HfNbGa2 [Amm2, no. 38] / r²SCAN / ⟨ε2^inter⟩ (800–2500 nm): 24
Rh5Ge2As [Pbam, no. 55] / r²SCAN / real part of the dielectric function at 633 nm: 3.4 / Im(ε) at 633 nm: 22
RhCo6Pd [P-6m2] / GGA-PBEsol / density of electronic states g(E) within roughly 0.2 eV on either side of the Fermi level: 0.693 states/eV per atom / spin polarization near EF: -50.43 % / max. atomic spin moment ms: 1.809 μ_B
TaAuZn2 [P4/mmm, no. 123] / r²SCAN / real part of the dielectric function at 633 nm: -6.8 / Im(ε) at 633 nm: 19
Sc8Zr2In [C2/m, no. 12] / r²SCAN / K: 60.8 GPa
PtCuAl [Ama2, no. 40] / GGA-PBEsol / bulk modulus B: 186 GPa
BaRhIn2 [Cmcm, no. 63] / r²SCAN / mean phonon frequency ⟨ω⟩ for Ba atoms: 81 cm-1 / mean phonon frequency ⟨ω⟩ for Rh atoms: 107 cm-1 / mean phonon frequency ⟨ω⟩ for In atoms: 104 cm-1
LaYSbO2 [I4mm, no. 107] / r²SCAN / La-5d N(EF) per eV per La atom: 0.061 / La-4f N(EF) per eV per La atom: 0.019 / Y-4d N(EF) per eV per Y atom: 0.057 / Sb-5s N(EF) per eV per Sb atom: 0.016 / Sb-5p N(EF) per eV per Sb atom: 0.55 / O-2p N(EF) per eV per O atom: 0.013
Tl3HSe2O8 [C2/m] / HSE / theoretical bandgap energy: 4.98 eV
Co3Mn(PO4)4 [Pm] / r²SCAN+U / energy above the ground-state hull: 45 meV per atom / mass density: 3.79 g cm⁻³
Mg2Ga [P-62c, no. 190] / r²SCAN (remark: metallic, and in good metals electrons carry most of the heat) / Wiedemann–Franz electronic thermal conductivity at 300 K: 23 W/m-K / bulk modulus divided by modulus of rigidity: 2.04 / longitudinal wave velocity: 5.07 km/s / vt: 2.76 km/s / Debye velocity: 3.08 km/s / TD: 340 K / κL,min: 0.81 W/m-K
LiCa3Bi2H [Pnma, no. 62] / r²SCAN+rVV10 / theoretical bandgap energy: 1.30 eV
Cs2Hg3I8·H2O [Cm, no. 8] / r²SCAN+rVV10 shifted to the HSE06 gap / theoretical optical absorption onset relative to Eg: 0.04 eV / direct absorption onset at α = 10 μm⁻¹: 3.09 eV / direct absorption coefficient at 589 nm: 0.00 per μm / η_max of an ideal 0.5 μm thick solar cell (direct transitions only): 10.2 %
YPuS3 [Pnma, no. 62] / r²SCAN / Pu-projected spin moment magnitude from a calculation with spin-orbit coupling: 4.53 μ_B / spin contribution to the total magnetic moment with SOC: 4.85 μB per formula unit
InCr2Te4 [Fd-3m, no. 227] / r²SCAN + spin-orbit coupling / Cr orbital magnetic moment (spin quantization axis along a): 0.008 μ_B / Te orbital magnetic moment (spin quantization axis along a): 0.006 μ_B
AgGaAl2 [R-3m, no. 166] / r²SCAN / CIELAB lightness L*: 91 / CIE 1976 a* coordinate: -1 / b* coordinate in CIELAB colour space: -1 / C* (CIELAB color): 2
Ti2NbPd [P4/mmm] / r²SCAN / unsigned quadrupole coupling constant (QCC) of Nb: 65.2 MHz / Nb NQR frequency ν_NQR (highest line): 10.9 MHz / EFG Vzz (Pd): -9.54 ×10²¹ V/m² / EFG asymmetry (Pd): 0.00 / unsigned quadrupole coupling constant (QCC) of Pd: 152 MHz / Pd NQR frequency ν_NQR (highest line): 45.7 MHz
ordered Mg0.4Cd0.6S0.6Se0.4 [Imm2, no. 44], ε = +1% along [001], all other strain components zero / PBEsol0 / theoretical Eg (direct): 2.858 eV
Al0.3125Ga0.6875Sb/InAs0.5625Sb0.4375, coherently strained to (001)-oriented AlSb / HSE06 + spin-orbit coupling (remark: a layer has next to no gap) / Ec(second layer) - Ec(first layer): -0.914 eV / Ev(first layer) - Ev(second layer): 0.073 eV / theoretical energy gap of the first layer: 0.880 eV / theoretical energy gap of the second layer: 0.038 eV
MgCd3Se4 [P-43m] / r²SCAN+rVV10 / formation energy per atom: -0.91 eV per atom
CrIr3 [P63/mmc, no. 194], uniaxial [0001] strain of +0.75% / SevenNet-l3i5 (machine-learned potential) / average volume per atom: 13.9 Å³/atom
La2MgIn9 [P4/mmm, no. 123] / r²SCAN / EFG Vzz (La): 0.41 ×10²¹ V/m² / EFG asymmetry (La): 0.00 / unsigned quadrupole coupling constant (QCC) of La: 2.04 MHz / La NQR frequency ν_NQR (highest line): 0.436 MHz / EFG Vzz (Mg): -0.05 ×10²¹ V/m² / EFG asymmetry (Mg): 0.00
tin telluride (100)/calcium magnesium nitride (0001) / r²SCAN+rVV10 / W_sep: 0.792 J/m2 / shortest interatomic distance across the interface: 2.21 Å / interface dipole potential: 1.55 eV
Gd2W2O9 [P-1, no. 2], temperature: 600 K / r²SCAN / κL: 1.6 W/m-K / phonon thermal conductivity of the isotopically pure crystal: 1.6 W/m-K / lattice thermal conductivity including grain-boundary scattering (100 nm grains): 1.5 W/m-K / thermal diffusivity α (lattice only): 0.53 mm²/s / CV: 3.01 MJ/(m³ K) / anharmonic phonon linewidth as a percentage of phonon frequency (weighted by heat capacity): 5.8